Computed values

compound  space group  case  functional  theoretical band gap [eV]
RhKS2  #166  in the AgRhS2 lattice  HSE06  0.8
YAgK2Cl6  #14  -  HSE06  5.2
C13H16O2  #4  -  HSE06  4.4
La3Zn3Ge2SbO14  P321  -  r2SCAN  3.5